PET-OMAD-S (machine-learned potential) predicts that intermetallic Ta2WV in P4/mmm has a unit-cell volume of 63.97 Å³, a number of formula units Z of 1 and a volume per atom of 15.99 Å³.
PBE+D3 gives PbSnSb2 (lead tin antimonide) in R3m a cell volume V (hexagonal axes, 12 atoms) of 499.2 Å³ and a volume per atom of 41.60 Å³.
PBEsol gives intermetallic Cu6InSn in P-6m2 a volume of the conventional unit cell of 109.9 Å³ and a number of formula units Z of 1.
PET-OMAD-S (machine-learned potential) gives Ag2PbSnO4 (silver lead tin oxide) in P-6m2 a cell volume of 131.7 Å³, a number of atoms in the cell of 8 and a volume per atom of 16.46 Å³.
r2SCAN gives Mg11Pd4Pt9 in Cmmm a volume of the conventional unit cell of 748.8 Å³ and a number of atoms in the cell of 48.
PET-OMat-S (machine-learned potential) predicts that intermetallic ScPd in Cmcm has a unit-cell volume of 151.5 Å³ and a number of atoms in the cell of 8.
PET-OMat-S (machine-learned potential) predicts that ordered PbS0.1Se0.1Te0.8 in C2/m has a unit cell volume of 1365 Å³ and a number of atoms in the cell of 40.
r2SCAN predicts that Ca2Y3LuO8 (calcium yttrium lutetium oxide) in Cm has a cell volume V of 390.6 Å³ and a number of formula units Z of 2.